Formula & Symmetry & System & Functional & Result \\
\hline
Mn3Si & I4/mmm & - & r2SCAN & bulk elastic modulus 150 GPa \\
As2Cs2In2O & C2/m & - & HSE06 & computed minimum direct band gap 1.76 eV \\
WO3 & Cmcm & electrons & HSE06 with spin–orbit coupling & Seebeck coefficient at 600 K and a carrier concentration of 1e+18 cm⁻³ -584 uV/K; Seebeck coefficient at 600 K and a carrier concentration of 1e+19 cm⁻³ -391 uV/K; Seebeck coefficient at 600 K and a carrier concentration of 1e+20 cm⁻³ -224 uV/K; Seebeck coefficient at 600 K and a carrier concentration of 1e+21 cm⁻³ -79 uV/K \\
CoNbZn & P-62m & - & r2SCAN & L* value 82; color coordinate a* 1; b* 1; chroma C* 1 \\